Computed values

Crystal	Symmetry	System	Theory	Remark	Result
La2AgGaSe5	Cmc21	-	r2SCAN+rVV10	-	bulk modulus B 61 GPa
Ir1 Pd1 Sn2	Pmc2$_1$	-	r2SCAN meta-GGA	-	distance between the nearest iridium and tin atoms 2.66 Å; distance between the nearest palladium and tin atoms 2.67 Å
Mg5HfRh6	Cmmm	-	r2SCAN meta-GGA	-	hyperbolic bandwidth 0.00 eV; ⟨ε$_2$^inter⟩ (800–2500 nm) 27
Ti3Pt5	Ibam	-	r2SCAN meta-GGA	-	bulk modulus B 221 GPa
Na3 P1 Sb2 Sr3	P$\bar{6}$2m	-	r2SCAN+SOC	-	SOC-induced valence-band spin splitting 0.00 meV; conduction-band spin splitting Δ$_c$ 0.00 meV
Ir1 Ni1 Rh4	Cmc2$_1$	-	r2SCAN meta-GGA	-	average net Bader charge per Ni atom 0.31 e; average net Bader charge per Rh atom -0.02 e; average net Bader charge per Ir atom -0.21 e
RbKH	R-3m	-	HSE06 hybrid DFT	-	calculated bandgap energy 0.00 eV
Ir2 La1 O6	P$\bar{3}$1m	-	r2SCAN meta-GGA	-	calculated bandgap energy 0.33 eV
C3 Hf2 V2	R3m	-	r2SCAN meta-GGA	-	ρ 9.840 g cm⁻³; average nearest-neighbour interatomic distance 2.130 Å; unit cell dimension a 3.145 Å; cell parameter along the c axis 29.25 Å; mean first-shell distance ⟨R⟩ for the V site 2.113 Å
GaAs(110) on top of Cu$_3$VSe$_4$(110)	-	-	r2SCAN+rVV10 with HSE06 band edges	-	band offset VBM(film) − VBM(substrate) 0.169 eV; band offset CBM(film) − CBM(substrate) -0.222 eV
Au2 Ca2 Hg3	Cmmm	-	r2SCAN meta-GGA	-	reflectivity (450 nm) 62 %; reflectivity (550 nm) 65 %; reflectivity (633 nm) 68 %; reflectivity (650 nm) 68 %
Nb1 Ru3 Ta4	P4/mmm	-	r2SCAN meta-GGA	-	unscreened Drude plasma energy 4.05 eV; lowest unscreened intraband plasma energy over electric-field directions 3.96 eV; energy of the lowest plasmon mode 15.75 eV; total solar absorptance of an opaque surface 39 %; light transmittance τ$_v$ of a 10 nm layer 11 %; hyperbolic bandwidth 0.00 eV
C8 Si4 Ta1 Ti3	R3m	under 2 GPa	r2SCAN meta-GGA	-	volume 11.7 Å³ per atom
Ca1 Cu3 O4	Pm$\bar{3}$n	-	r2SCAN meta-GGA	-	θ$_{CW}$ -262 K
Na2Zn(PO4)(OH)	P21/c	-	r2SCAN meta-GGA	-	mean force-constant self-term for Na 55 N/m; mean force-constant self-term for Zn 200 N/m; mean force-constant self-term for H 255 N/m; mean force-constant self-term for P 1008 N/m; mean force-constant self-term for O 337 N/m
As1 Be1 H1 Sr1(11$\bar{2}$0)	P3m1	9.9 Å slab	PBEsol+D3(BJ)	-	surface ionisation energy 4.09 eV
Nb2 Pd1 Si2(100)	P4/mbm	15.9 Å slab	HSE06 hybrid DFT	-	WF 3.83 eV
Au1 I2 In1	C2/m	-0.5% [100] uniaxial strain	HSE06 hybrid DFT	-	volume 42.3 Å³ per atom
Be2 O3 Sr2 Te1	P$\bar{6}$	-	HSE06 hybrid DFT	-	calculated minimum direct band gap 3.54 eV; ρ 4.00 g cm⁻³
Tl2BaUCl8	Pmmm	-	HSE06 hybrid DFT	-	calculated bandgap energy 2.57 eV
Ce1 Cs3 Np3 S8	R$\bar{3}$m	-	r2SCAN+rVV10	-	Ce-site μ$_{spin}$ magnitude (incl. SOC) 0.71 μ_B; Np-site μ$_{spin}$ magnitude (incl. SOC) 3.34 μ_B; total spin magnetization with SOC 11.60 μB per formula unit
Au2 Ba3 Sn2	C2/m	-	r2SCAN meta-GGA	-	barium 5p occupation number per atom 6.0; centre of gravity of the occupied Ba 5p states with respect to the Fermi energy -13.87 eV; gold 5d occupation number per atom 9.8; centre of gravity of the occupied Au 5d states with respect to the Fermi energy -4.29 eV; tin 5s occupation number per atom 1.7; centre of gravity of the occupied Sn 5s states with respect to the Fermi energy -6.83 eV
Ni5 Pt7	Pmmm	-	HSE06 hybrid DFT	-	calculated bandgap energy 0.00 eV
AgAlSe$_{1.792}$S$_{0.208}$	I$\bar{4}$2d	random solid solution	HSE06 hybrid DFT	-	calculated bandgap energy 2.37 eV
β-Ga2O3	C2/m	Ca on Ga's site next to Li on Ga's site	HSE06 hybrid DFT	shallow levels aren't counted	minimum stable charge -3 e
As1 Li1 Mn1(103)	P4/nmm	-	r2SCAN+rVV10	-	surface energy γ 0.81 J m⁻²
a-Ge$_{0.4}$S$_{0.29}$Se$_{0.19}$Te$_{0.12}$	-	-	r2SCAN with HSE06's shift	a learned potential made the glass	refractive index at a wavelength of 1550 nm 2.860
Ir1 Mg1 Zn1	Amm2	-	BLYP	-	density of states N(E) averaged over approximately E$_F$ ± 0.2 eV 0.254 states/eV per atom
Rb1 S2 Se1 Si1 Tl1	C2/m	-	r2SCAN+rVV10	-	hull distance 2 meV/atom; cohesive energy 3.78 eV per atom; ρ 4.44 g cm⁻³; formation energy with SOC -0.946 eV per atom
Co3 Ir2	P2/c	-	r2SCAN meta-GGA	-	cobalt 3d occupation number per atom 7.7; centre of gravity of the occupied Co 3d states with respect to the Fermi energy -2.84 eV; iridium 5d occupation number per atom 8.0; centre of gravity of the occupied Ir 5d states with respect to the Fermi energy -3.72 eV
SiO2	I-42d	-	r2SCAN meta-GGA	-	Fröhlich-model mass m* of valence-band holes 4.1 m₀; Fröhlich-model mass m* of conduction electrons 0.55 m₀
As1 Ge2 P3 Zn2	C2	oxygen atom occupying a phosphorus lattice site, site 2b, x/a = 0, y/b = 0.76, z/c = 0.5	r2SCAN with HSE06 band edges	-	zero-phonon energy for hole capture at a centre of charge 0 0.96 eV; lattice relaxation energy for hole capture by the 0 charge state 0.25 eV; average phonon energy for hole capture in charge state 0 20 meV; lower-bound Huang-Rhys factor for capture of a hole by the defect with charge 0 12.4; classical energy barrier for hole capture by multiphonon emission at charge 0 0.50 eV; free-to-bound emission peak (radiative hole capture, initial q = 0) 0.71 eV